NbTiSiGe (Pmmm), at 10 GPa; DFT-PBE; distance from Ti to its farthest first-shell neighbor 2.917 Å; volumetric change -6.317 %